Calculated properties

Compound & Space group & Method & Result & lab value \\
\hline
Li$_{5}$O$_{8}$Rh$_{3}$ & #2 & DFT-r2SCAN & energy above hull 0.0 meV/atom; cohesive energy 4.49 eV/atom; density 5.40 g/cm³ & - \\
TlAtO3 & R3m & DFT-r2SCAN & energy above hull 10 meV/atom; density 8.78 g/cm³; formation energy with spin-orbit coupling -0.406 eV/atom & - \\
RbRuS$_{2}$ & #15 & r²SCAN+rVV10 & energy above hull 94 meV/atom; cohesive energy 4.20 eV/atom; density 4.07 g/cm³ & - \\
Se$_{6}$SnSr$_{5}$ & #12 & r²SCAN+rVV10 & energy above hull 24 meV/atom; cohesive energy 4.50 eV/atom; density 4.76 g/cm³; formation energy with spin-orbit coupling -2.042 eV/atom & - \\
ClO$_{4}$Sb$_{2}$Yb & #123 & DFT-r2SCAN & energy above hull 0.0 meV/atom; cohesive energy 4.55 eV/atom; density 6.96 g/cm³; formation energy with spin-orbit coupling -2.080 eV/atom & - \\
MnO$_{6}$PbPt & #163 & DFT-r2SCAN & energy above hull 43 meV/atom; cohesive energy 4.40 eV/atom; density 8.92 g/cm³; formation energy with spin-orbit coupling -1.185 eV/atom & - \\
NaTl3Zn2F8 & P-3m1 & DFT-r2SCAN & energy above hull 62 meV/atom; cohesive energy 3.55 eV/atom; density 6.39 g/cm³; formation energy with spin-orbit coupling -2.268 eV/atom & - \\
Ce2O2IBr & P4mm & r²SCAN+U & energy above hull 5 meV/atom; density 5.80 g/cm³ & - \\
Cl$_{2}$I$_{2}$W & #65 & r²SCAN+U+rVV10 & energy above hull 98 meV/atom; density 5.51 g/cm³ & - \\
NiSeO$_{3}$ (nickel(II) selenite) & #12 & r²SCAN+U+rVV10 & energy above hull 90 meV/atom; density 4.77 g/cm³ & - \\
CsRbSbTl & #44 & r²SCAN+rVV10 & energy above hull 11 meV/atom; cohesive energy 2.14 eV/atom; density 5.38 g/cm³; formation energy with spin-orbit coupling -0.470 eV/atom & - \\
Cs2PbO2 & P-1 & r²SCAN+rVV10 & energy above hull 0.0 meV/atom; cohesive energy 3.50 eV/atom; density 6.07 g/cm³; formation energy with spin-orbit coupling -1.400 eV/atom & - \\
C10H10CdI2N10 & P-1 & r²SCAN+rVV10 & energy above hull 173 meV/atom; cohesive energy 4.70 eV/atom; density 2.44 g/cm³; formation energy with spin-orbit coupling -0.078 eV/atom & - \\
Cl$_{6}$NaTiTl & #149 & r²SCAN+rVV10 & energy above hull 56 meV/atom; cohesive energy 3.60 eV/atom; density 3.21 g/cm³; formation energy with spin-orbit coupling -1.770 eV/atom & - \\
CoLiN & #62 & DFT-r2SCAN & energy above hull 14 meV/atom; cohesive energy 3.95 eV/atom; density 4.39 g/cm³ & - \\
CuLiPaTe$_{3}$ & #63 & r²SCAN+rVV10 & energy above hull 41 meV/atom; cohesive energy 4.18 eV/atom; density 6.79 g/cm³; formation energy with spin-orbit coupling -0.825 eV/atom & - \\
GdNpO$_{6}$Ra$_{2}$ & #225 & DFT-r2SCAN & energy above hull 0.0 meV/atom; cohesive energy 6.19 eV/atom; density 9.04 g/cm³ & - \\
BaCoO$_{6}$Ru & #149 & r²SCAN+U & energy above hull 45 meV/atom; density 5.23 g/cm³ & - \\
KMoO3F & P21/m & DFT-r2SCAN & energy above hull 6 meV/atom; cohesive energy 5.07 eV/atom; density 3.52 g/cm³ & - \\
WO3 & P63cm & DFT-r2SCAN & energy above hull 11 meV/atom; cohesive energy 6.42 eV/atom; density 6.37 g/cm³; formation energy with spin-orbit coupling -2.287 eV/atom & WO3 (P21/c): cohesive energy = 2439.8 kJ/mol (atomisation enthalpy at 298 K), formation enthalpy = -819.4 kJ/mol; WO3 (α): density = 7.29 g/cm³ (theoretical (fully dense) density) \\
Br$_{6}$Cs$_{3}$Pu & #14 & r²SCAN+U & energy above hull 21 meV/atom; density 4.10 g/cm³ & - \\
NaMgAl(SO4)3 & R3c & DFT-r2SCAN & energy above hull 8 meV/atom; cohesive energy 4.78 eV/atom; density 2.75 g/cm³ & - \\
F$_{6}$Rb$_{2}$TlY & #14 & DFT-r2SCAN & energy above hull 38 meV/atom; cohesive energy 4.63 eV/atom; density 4.64 g/cm³; formation energy with spin-orbit coupling -3.316 eV/atom & - \\
CeB2O4Cl & P-1 & r²SCAN+U & energy above hull 0.0 meV/atom; density 4.06 g/cm³ & - \\